{"formula": "cubic BaPbO3", "sg": "Pm-3m", "xc": "r2SCAN", "unit-cell volume [Å³]": 79.40, "number of formula units Z": 1}
{"formula": "Rh3Ag", "sg": "P4/mmm", "xc": "PBE", "unit-cell volume [Å³]": 59.63, "number of formula units Z": 1}
{"formula": "Zn5CdSnO8", "sg": "Immm", "xc": "AM05", "unit-cell volume (30 atoms) [Å³]": 336.4}
{"formula": "niobium iron antimonide (Nb6FeSb2)", "sg": "No. 189", "xc": "r2SCAN", "unit-cell volume [Å³]": 163.4, "number of atoms in the cell": 9}
{"formula": "magnesium copper oxide (MgCu2O3)", "sg": "No. 59", "xc": "MACE-MPA-0 (machine-learned potential)", "unit-cell volume [Å³]": 124.6, "number of formula units Z": 2}
{"formula": "ReSe3TeW", "sg": "No. 156", "xc": "HSE06+D3(BJ)", "unit-cell volume [Å³]": 117.0, "number of formula units Z": 1, "volume per atom [Å³]": 19.50}
{"formula": "K3NbO2SSe", "sg": "No. 8", "xc": "HSE06", "unit-cell volume [Å³]": 465.3, "number of atoms in the cell": 16}
{"formula": "lutetium bismuth aluminum oxide (LuBiAl2O6)", "sg": "No. 123", "xc": "PBE", "unit-cell volume (Z = 1) [Å³]": 103.9}